crystal	space group	functional	result
Ir₂SrAs₂	I4/mmm	r2SCAN+rVV10	volume of the unit cell (Z = 2) 198.9 Å³
Mn₂Zr Laves phase	-	PET-OMat-S (machine-learned potential)	volume of the unit cell 172.4 Å³; number of atoms in the cell 12
NaTaSi2P4	R3m	r2SCAN+rVV10	cell volume (hexagonal axes, 24 atoms) 446.2 Å³
PtNb₄	I4/m	PET-OMat-S (machine-learned potential)	cell volume V (Z = 2) 177.2 Å³; volume per atom 17.72 Å³
L12 Rh₃Ti	-	HSEsol	unit cell volume 53.72 Å³; number of atoms in the cell 4
(SF₃)(BF₄) (trifluorosulfonium tetrafluoroborate)	Pnma	r2SCAN	unit-cell volume (Z = 4) 479.5 Å³
Cu7O8	P2/m	r2SCAN	volume of the unit cell (Z = 1) 176.8 Å³
Ag₄SeF₂	P2/m	SevenNet-l3i5 (machine-learned potential)	unit cell volume (Z = 1) 140.7 Å³
ordered Mg₀.₅Zn₀.₅O	Pmc2₁	rigid-ion Morse (force field)	unit cell volume (8 atoms) 94.79 Å³
Ni₅Y	P6/mmm	PBEsol	conventional cell volume 78.13 Å³; number of atoms in the cell 6; volume per atom 13.02 Å³
GeSi₇C₈	F4̄3m	GFN1-xTB (tight binding)	volume of the unit cell 728.8 Å³; number of formula units Z 4
Cd3Hg3Se2TeS3	Cm	PET-OMAD-S (machine-learned potential)	volume of the conventional unit cell 662.2 Å³; number of atoms in the cell 24